triclinic C₁₀H₁₄B₂CdCl₄N₂O₄ (space group P-1, triclinic) by r²SCAN+rVV10 -> average partial charge on nitrogen by Bader partitioning -1.37 e, average partial charge on hydrogen by Bader partitioning 0.34 e, average partial charge on cadmium by Bader partitioning 1.23 e, average partial charge on boron by Bader partitioning 2.31 e, average partial charge on carbon by Bader partitioning 0.07 e, average partial charge on oxygen by Bader partitioning -1.45 e
orthorhombic YAgSe₂ (space group P2₁2₁2₁, orthorhombic), Ag interstitial, in the growth that favours it most by r²SCAN with HSE06 band edges -> ΔH_f (E_F = E_VBM + E_g/2) 0.67 eV